Calculated properties

Within DFT (PBEsol), trigonal Pd$_{2}$Zn$_{3}$ (P$\bar{3}$m1) is found to have a bulk modulus B of 123 GPa. Within r2SCAN meta-GGA, rhombohedral Rb$_{2}$Pb(SeO$_{4}$)$_{2}$ (R$\bar{3}$m) is found to have a n(Rb 4p) per atom summed over filled states of 6.0, an occupied Rb 4p band center relative to the valence band maximum of -8.31 eV, a n(Pb 6s) per atom summed over filled states of 1.9, an occupied Pb 6s band center relative to the valence band maximum of -5.12 eV, a n(Pb 6p) per atom summed over filled states of 0.8 and an occupied Pb 6p band center relative to the valence band maximum of -2.89 eV. Cd vacancy in Cd5TeS4 (I-4m2) (site 4e at 0 0 0.19) was studied in r²SCAN+rVV10 with HSE06 band edges (remark: further charges may be stable), where its charge-state transition level (−/2−) referenced to the VBM equals 1.21 eV and its charge-state transition level (−/2−) under the CBM equals 0.17 eV. Within r2SCAN meta-GGA, orthorhombic Ba$_{3}$Ga$_{8}$ (Immm) is found to have a 11 component of the elastic stiffness tensor in Voigt notation of 99.7 GPa, a 12 component of the elastic stiffness tensor in Voigt notation of 23.6 GPa, a 13 component of the elastic stiffness tensor in Voigt notation of 27.3 GPa, a 22 component of the elastic stiffness tensor in Voigt notation of 63.9 GPa, a 23 component of the elastic stiffness tensor in Voigt notation of 27.8 GPa and a 33 component of the elastic stiffness tensor in Voigt notation of 89.9 GPa. Within SevenNet-l3i5+D3(BJ) (machine-learned potential), triclinic Sc$_{2}$InB$_{2}$N$_{5}$ (P$\bar{1}$) is found to have a bulk modulus B of 174 GPa. PdCuZn (I4mm) was studied in r²SCAN-L, where its E$_{form}$ equals -0.3 eV/atom. single-layer ZrSe$_{3}$ supported on Sb(01$\bar{1}$2) was studied in r²SCAN+rVV10 (remark: the sheet didn't stay whole), where its rigid work of separation equals 0.420 J/m², its vertical distance between the monolayer and the surface equals 3.35 Å and its contact work function equals 4.357 eV. Sc2HfNi4Ge4 (Immm) was studied in r2SCAN meta-GGA, where its unscreened Drude plasma energy equals 2.77 eV, its lowest unscreened intraband plasma energy over electric-field directions equals 2.30 eV, its ħω of the lowest plasmon equals 17.40 eV, its solar energy absorption of an opaque layer equals 48 %, its VLT (10 nm film) equals 23 % and its width of the photon-energy range with hyperbolic dispersion equals 0.00 eV. Li6MnBr8 (Fm-3m) was studied in r²SCAN+U, where its mean-field transition temperature T$_{MF}$ equals 2.2 K, its Weiss constant θ equals -6.7 K, its magnon bandwidth equals 0.46 meV and its highest magnon speed equals 0.38 km s⁻¹. Within r2SCAN meta-GGA, rhombohedral Co$_{4}$CuAl$_{5}$ (R$\bar{3}$m) is found to have a volume per atom of 12 Å³/atom. Os(10$\bar{1}$1)/HfO$_{2}$(010) (Pbca) was studied in r²SCAN+rVV10 (remark: this method failed a lab check: work of separation), where its separation work equals 2.40 J/m². Within PET-MAD-S 1.6 (machine-learned potential), trigonal SiSeO (P3$_{1}$) is found to have a Hill shear modulus of 28.30 GPa, an isotropic Young's modulus in the Voigt–Reuss–Hill (VRH) scheme of 70.43 GPa, a C$_{11}$ of 72.28 GPa, a C$_{12}$ of 27.38 GPa, a C$_{13}$ of 30.62 GPa and a C$_{33}$ of 95.14 GPa.